* monoclinic ZnCdAl2As2O2 [P2_1, no. 4]: DFT-HSE06 average nearest-neighbor distance around Zn (CN = 3) 2.090 Å, average nearest-neighbor distance around Cd (CN = 3) 2.341 Å